Calculations on PrPtPdMg (space group No. 186) with PET-OMat-S (machine-learned potential) yield a cell volume V of 170.3 Å³ and a number of atoms in the cell of 8. Calculations on SrLa2TaS6Cl (space group No. 4) with r²SCAN yield a cell volume V of 568.5 Å³, a number of formula units Z of 2 and a volume per atom of 25.84 Å³. Calculations on Hf4RuZn3 (space group P4/mmm) with r²SCAN yield a cell volume V (8 atoms) of 139.5 Å³ and a volume per atom of 17.44 Å³. With PBE+D3(BJ), we obtain for TaPtAs2I2 (space group Pm) a cell volume V (6 atoms) of 149.5 Å³. Calculations on ErFe3Mn3Sn6 (space group No. 183) with PBE yield a cell volume V (13 atoms) of 229.6 Å³. Calculations on BaPt2Ge2 (space group No. 129) with r²SCAN yield a cell volume V of 209.3 Å³, a number of atoms in the cell of 10 and a volume per atom of 20.93 Å³. Calculations on HfZrCN (space group No. 160) with PBEsol yield a cell volume V (hexagonal axes, Z = 3) of 144.7 Å³. Calculations on V2ZrSi2 (space group No. 139) with r²SCAN yield a cell volume V (10 atoms) of 152.4 Å³.